thallium scandium uranium telluride Tl3Sc2UTe6 [C2/m, #12] by r²SCAN+rVV10 → ΔEf -0.99 eV/atom
intermetallic Sr2IrAl3 [P6_3/mmc, #194] by r²SCAN → average interband dielectric loss factor ε″ over the 800–2500 nm band 24
cubic perovskite NbBaO3 by LDA (VWN) → electronic density of states near the Fermi level (within about 0.2 eV) 0.241 states/eV per atom
α-quartz silica [P3_221, #154], pair made of an interstitial H atom and an interstitial H atom by r²SCAN (remark: H_i–H_i(+2) is lower with its parts further apart) → (2+/0) transition level above the valence band 1.74 eV